Computed values

Fe2As3 (R-3c) / hybrid DFT (HSE06) / calculated energy band gap 0.00 eV
cubic Fr2NaMoI6 (Fm-3m) / hybrid DFT (HSE06) / calculated energy band gap 2.56 eV
monoclinic CCl3F3Ge (C2/m) / HSE06+D3(BJ) / calculated energy band gap 6.26 eV
Pd2PtB2 (C2) / DFT-PBEsol / calculated energy band gap 0.00 eV
rhombohedral Cd3Mg2STe4 (R3m) / r2SCAN+rVV10 / calculated energy band gap 0.90 eV
hexagonal Ti4AgC3 (P63/mmc) / DFT (r2SCAN) / calculated energy band gap 0.00 eV
InNi4 (Immm) / BEEF-vdW / calculated energy band gap 0.00 eV
trigonal HgZn7Te8 (P3m1) / RS-DDH / calculated energy band gap 1.31 eV
RbCo2PdBr8 (P-1) / hybrid DFT (HSE06) / calculated energy band gap 1.01 eV
cubic Ca2AgSb (Fm-3m) / hybrid DFT (HSE06) / calculated energy band gap 0.00 eV
SiO2 (P6222) / DFT-PBEsol / calculated energy band gap 5.54 eV; vs experiment: SiO2 (amorphous): band gap 9.1 eV
monoclinic As2Se2S (P21/c) / r2SCAN+rVV10 / calculated energy band gap 1.68 eV; vs experiment: As2Se2S (amorphous): optical gap 1.62 eV (298 K, glass; edge at 15% transmission, 0.178 cm thick (absorption about 8 cm-1), optical transmission)
cubic CdPo (cadmium polonide) (F-43m) / HSE06+D3 / calculated energy band gap 0.27 eV
ThCuSb (P-6m2) / hybrid DFT (HSE06) / calculated energy band gap 0.00 eV
rhombohedral ZnBe2N2 (R-3m) / hybrid DFT (HSE06) / calculated energy band gap 1.72 eV
C13H11Br2N2Sb (Cm), +2% biaxial strain in the (001) plane / DFT (r2SCAN) / calculated energy band gap 2.27 eV
monoclinic LiGaSTe (Cc) / hybrid DFT (HSE06) / calculated energy band gap 3.03 eV
Sr3NiAs2O9 (P-3m1) / DFT-PBEsol / calculated energy band gap 0.00 eV
hexagonal Hf3Ru3GeSi2 (P-62m) / hybrid DFT (HSE06) / calculated energy band gap 0.00 eV
RbPbTaO4 (P21/m) / hybrid DFT (HSE06) / calculated energy band gap 4.70 eV
YScSe3 (Pnma) / G0W0 with spin-orbit coupling / calculated energy band gap 2.52 eV
BeCN2 (I-42d) / hybrid DFT (HSE06) / calculated energy band gap 5.80 eV
LaAc3Al4O12 (R-3m) / hybrid DFT (HSE06) / calculated energy band gap 5.36 eV
monoclinic Ba3Pt2As4 (C2/m) / hybrid DFT (HSE06) / calculated energy band gap 0.00 eV
Cr0.75Sc0.25N (Fm-3m), disordered solid solution / hybrid DFT (HSE06) / calculated energy band gap 1.53 eV
rhombohedral Ga3NO3 (R-3m) / HISS / calculated energy band gap 4.38 eV
In2Te (P-3m1) / HSE06+D3 / calculated energy band gap 0.00 eV
monoclinic Cu2ZnSiS4 (copper zinc silicon sulfide) (Pc) / DD-r2SCANH with spin-orbit coupling / calculated energy band gap 3.31 eV; vs experiment: Cu2ZnSiS4 (orthorhombic, wurtzite-derived, Pmn21): band gap 3.04 eV
trigonal Ru2Si3 (ruthenium sesquisilicide) (P-3m1) / hybrid DFT (HSE06) / calculated energy band gap 0.00 eV; vs experiment: Ru2Si3 (orthorhombic, Pbcn): band gap 0.7 eV (bulk sample, from intrinsic conduction, high-temperature resistivity)
rhombohedral SrMg2Zn2In2 (R-3m) / DFT (r2SCAN) / calculated energy band gap 0.00 eV
KSrTaTcO6 (Cmmm) / hybrid DFT (HSE06) / calculated energy band gap 2.96 eV
monoclinic Na2BeO2 (sodium beryllate) (P21/c) / hybrid DFT (HSE06) / calculated energy band gap 4.48 eV